DFT results

When Rb3Nd2BiSe6 (space group C2/m) is calculated with r2SCAN+rVV10, the m*_h,b is 1.2 m₀, the effective mass of holes at 4° to the a-axis is 1.3 m₀ and the hole effective mass at 4° from the normal to the ab plane is 10 m₀.

We ran r2SCAN+U on MnCoNd2O6 (space group P2_1/c) and found that its hole effective mass at 10° from the normal to the ab plane is 1.6 m₀, its m*_h,b is 2.0 m₀ and its effective mass of holes at 10° to the a-axis is 2.1 m₀.

When Al3TlCs2F12 (space group R-3m) is calculated with r2SCAN meta-GGA, the m_h* (ab plane) is 10 m₀ and the hole effective mass along the c axis is 25 m₀.

When SrCaSn2Br8 (space group P2/m) is calculated with r2SCAN+rVV10, the hole effective mass at 16° from the normal to the ab plane is 0.66 m₀, the effective mass of holes at 16° to the a-axis is 2.2 m₀ and the m*_h,b is 5.1 m₀.